Calculated properties

At the r2SCAN level, Y3CuO6 (space group P-1, triclinic) shows a volume of the unit cell of 128.6 Å³, a number of atoms in the cell of 10 and a volume per atom of 12.86 Å³.
According to PET-OMAD-S+D3(BJ) (machine-learned potential), α-Zn3P2 (space group P42/nmc, tetragonal) has a conventional cell volume (Z = 8) of 690.4 Å³.
At the r2SCAN level, Y2AlIr3 (space group R-3m, rhombohedral) shows a cell volume V (hexagonal axes) of 321.5 Å³ and a number of formula units Z of 3.
According to r2SCAN, Be2GeSiAs4 (space group I-4, tetragonal) has a unit cell volume of 309.6 Å³ and a number of formula units Z of 2.
At the PBEsol level, Ga7AlN8 (space group Cm, monoclinic) shows a volume of the conventional unit cell of 360.3 Å³ and a number of formula units Z of 2.
At the PBE+U level, La8Ni3MnO17 (space group C2, monoclinic) shows a unit cell volume of 788.2 Å³, a number of atoms in the cell of 58 and a volume per atom of 13.59 Å³.
According to r2SCAN, Sr3MgZn3 (space group Cmcm, orthorhombic) has a volume of the conventional unit cell of 828.2 Å³, a number of formula units Z of 4 and a volume per atom of 29.58 Å³.
According to r2SCAN, LaCuAl (space group P-6m2, hexagonal) has a unit cell volume of 68.76 Å³ and a number of formula units Z of 1.
At the r2SCAN+rVV10+SOC level, Cs4Au2BiSb (space group Amm2, orthorhombic) shows a cell volume (Z = 2) of 662.5 Å³ and a volume per atom of 41.41 Å³.
According to r2SCAN, Rh2Al8Ge (space group C2/m, monoclinic) has a unit cell volume (Z = 2) of 340.8 Å³.
According to LDA, SnGeSe2 (space group P4mm, tetragonal) has a conventional cell volume of 94.62 Å³ and a number of formula units Z of 1.
According to PBEsol, TiTaMo2 (space group Fm-3m, cubic) has a volume of the unit cell of 253.3 Å³ and a number of atoms in the cell of 16.
According to rVV10, dehydroxylated pyrophyllite (Al2Si4O11) (space group P-1) has a unit-cell volume of 224.0 Å³ and a number of formula units Z of 1.
At the WC level, CoPSe (space group P213, cubic) shows a unit-cell volume of 170.1 Å³ and a number of formula units Z of 4.
According to r2SCAN, ordered LaCuAl0.5Ga2.5 (space group Amm2, orthorhombic) has a cell volume (20 atoms) of 383.1 Å³.
At the rev-vdW-DF2 level, PbHfCSn (space group P3m1, trigonal) shows a unit-cell volume of 275.9 Å³ and a number of atoms in the cell of 12.